{"compound": "pyrite-type CdS₂", "method": "HSE06", "unit cell volume (12 atoms) [Å³]": 256.2}
{"compound": "Nb₄Ti₃N₇", "space_group": "#166", "method": "r2SCAN", "unit cell volume (hexagonal axes, Z = 3) [Å³]": 429.4}
{"compound": "CrB-type PtZr", "method": "r2SCAN+rVV10", "unit-cell volume [Å³]": 151.6, "number of atoms in the cell": 8}
{"compound": "KHCl2", "space_group": "I4/mcm", "method": "r2SCAN+rVV10", "cell volume [Å³]": 361.4, "number of atoms in the cell": 16}
{"compound": "HgSnSeTe", "space_group": "#25", "method": "PET-MAD-S 1.6 (machine-learned potential)", "cell volume (4 atoms) [Å³]": 119.6, "volume per atom [Å³]": 29.89}
{"compound": "ZrScSi₄", "space_group": "#216", "method": "HSE06", "cell volume (Z = 4) [Å³]": 366.6}
{"compound": "Sc₄CSb₂", "space_group": "#139", "method": "r2SCAN", "conventional cell volume (14 atoms) [Å³]": 293.1, "volume per atom [Å³]": 20.94}
{"compound": "Ca₃SeTe₂", "space_group": "#71", "method": "rev-vdW-DF2", "cell volume (Z = 2) [Å³]": 360.6}
{"compound": "Ba₂SiSSe₃", "space_group": "#11", "method": "SevenNet-l3i5+D3(BJ) (machine-learned potential)", "unit-cell volume [Å³]": 403.5, "number of atoms in the cell": 14}
{"compound": "Nb₂HfC₃", "space_group": "#164", "method": "r2SCAN", "volume of the conventional unit cell (6 atoms) [Å³]": 69.78}
{"compound": "W2CoSn", "space_group": "I4/mmm", "method": "r2SCAN", "volume of the unit cell (16 atoms) [Å³]": 270.9}
{"compound": "W₂C", "space_group": "#162", "method": "r2SCAN", "volume of the unit cell (Z = 3) [Å³]": 112.2, "volume per atom [Å³]": 12.47}
{"compound": "Al2AsSb", "space_group": "R3m", "method": "SevenNet-l3i5 (machine-learned potential)", "cell volume V (hexagonal axes) [Å³]": 325.0, "number of formula units Z": 3, "volume per atom [Å³]": 27.08}
{"compound": "Cu2CoSe3", "space_group": "P63/mmc", "method": "r2SCAN+rVV10", "volume of the conventional unit cell [Å³]": 213.8, "number of formula units Z": 2, "volume per atom [Å³]": 17.82}
{"compound": "Fe3Co4In", "space_group": "Im-3m", "method": "r2SCAN", "cell volume [Å³]": 197.4, "number of atoms in the cell": 16}
{"compound": "cubic Laves phase Ir₂Sc", "method": "BLYP", "conventional cell volume [Å³]": 422.4, "number of atoms in the cell": 24}